First-principles data

compound  functional  hole barrier from RhF3 into AlPO4 [eV]  electron barrier from AlPO4 into RhF3 [eV]
rhombohedral RhF3(01-12)/trigonal AlPO4(10-10) heterostructure  r2SCAN+rVV10 with HSE06 band edges  2.34  -2.30